Calculated properties

compound, space group, functional, volume of the unit cell (44 atoms) [Å³]
orthorhombic Sc3TaO7, C222_1, DFT (PBE), 527.2